Simulation summary

r2SCAN+rVV10 predicts that Co$_2$MnAl(111)/La$_2$O$_2$Te(101) has a shortest distance across the interface of 1.91 angstrom and an interfacial dipole of 2.63 eV. r2SCAN with HSE06 band edges predicts that a $\mathrm{Cd_{Mg}}$ center in Mg$_5$CdS$_6$ [C2/m, monoclinic] (4g position, fractional coordinates 0, 0.33, 0, growth environment where the defect forms most readily) has a ΔH$_f$ (E$_F$ = E$_{VBM}$ + E$_g$/2) of 0.31 eV.